{"compound": "AuGe₂S₂", "space_group": "C2/m, monoclinic", "method": "r²SCAN+rVV10", "absorption of a small sphere in water (400 to 700 nm) [μm²/μm³]": 11, "absorption of a small sphere in water (700 to 1350 nm) [μm²/μm³]": 5.7}